C2Fe2O7 [C2/c]
functional: r2SCAN+U+rVV10
energy above the convex hull: 85 meV per atom
crystallographic density Dx: 3.05 g/cc

Rb2SeSnTe2 [P-1]
functional: r2SCAN+rVV10
energy above the convex hull: 15 meV per atom
cohesive energy of the solid: 3.04 eV/atom
crystallographic density Dx: 4.24 g/cc
formation enthalpy with spin-orbit coupling: -0.903 eV/atom